Calculations on Sc$_{6}$Rh$_{2}$Au (Immm) with r2SCAN yield a unit cell volume (Z = 4) of 731.9 Å³.

Calculations on Co$_{6}$LiZnGa$_{4}$ (I4/mmm) with PBEsol yield a unit cell volume (Z = 2) of 269.8 Å³.

With rVV10, we obtain for rock-salt SnSe (Fm-3m) a unit cell volume of 228.4 Å³ and a number of atoms in the cell of 8.

With PBEsol, we obtain for Hg5SSe4 (R3m) a unit cell volume (hexagonal axes) of 843.6 Å³, a number of formula units Z of 3 and a volume per atom of 28.12 Å³.

Calculations on CaCu$_{4}$P$_{2}$ (R$\bar{3}$m) with r2SCAN yield a unit cell volume (hexagonal axes) of 308.9 Å³, a number of formula units Z of 3 and a volume per atom of 14.71 Å³.

Calculations on La$_{3}$Ni$_{13}$C$_{2}$ (P6/mmm) with PBE yield a unit cell volume of 240.5 Å³ and a number of formula units Z of 1.

Calculations on lead zirconate titanate 50/50 (P4mm) with PBE yield a unit cell volume of 142.6 Å³, a number of atoms in the cell of 10 and a volume per atom of 14.26 Å³.

Calculations on FeNi12Pt3 (P4/mmm) with r2SCAN yield a unit cell volume (Z = 1) of 186.1 Å³.